According to r2SCAN+rVV10, the In2Si2O7(010) [C2/m]/BaSe3(100) [P-421m] interface has a work of separation of 0.899 J/m², a shortest distance across of 2.49 Å and an interface dipole of -0.945 eV.

According to r2SCAN+rVV10, the SnO2(110) [P42/mnm]/ScVO4(100) [I41/amd] interface has a work of separation of 1.45 J/m², a shortest distance across of 2.04 Å and an interface dipole of 0.664 eV.

At the r2SCAN+rVV10 level, P63/mmc Ti2GaN(0001) on C2/c LuNbO4(110) (remark: this method failed a lab check: work of separation) shows a work of separation of 2.00 J/m².

At the r2SCAN+rVV10 level, the ZrSiO4(100) [I41/amd]/CdSe(110) [F-43m] interface shows a work of separation of 0.84 J/m², a shortest distance across of 2.24 Å and an interface dipole of 0.02 eV.

At the r2SCAN+rVV10 level, the TiAlN2(001) [P4/mmm] [rock salt (100)]/TiGe2(111) [Fddd] interface shows a work of separation of 1.60 J/m², a shortest distance across of 2.52 Å and a contact potential of -2.68 eV.

At the r2SCAN+rVV10 level, the K2SiF6(111) [Fm-3m]/Ag2SO4(001) [Fddd] interface shows a work of separation of 0.42 J/m², a shortest distance across of 2.68 Å and an interface dipole of -1.04 eV.

At the r2SCAN+rVV10 level, I-42m Cu2CdGeTe4(001) on I-42m Cu2CdSiTe4(001) shows a work of separation of 0.904 J/m², a shortest distance across of 2.55 Å and an interface dipole of 0.131 eV.

At the r2SCAN+rVV10 level, P42/mnm TiO2(110) on 4H SiC(10-10) shows a work of separation of 1.86 J/m², a shortest distance across of 1.48 Å and an interface dipole of 0.288 eV.